Calculated properties

According to r2SCAN meta-GGA, Sc₈Sb₄Se₃ [C2/m, no. 12] has a total spin moment of 0.00 μB per formula unit.